Crystal & Symmetry & Functional & n(E ⊥ c) at 589 nm & Refractive index along the c axis at 589 nm \\
\hline
RbMn(NO$_2$)$_3$ & R3, no. 146 & r2SCAN+U shifted to the HSE06 gap & 1.75 & 1.73 \\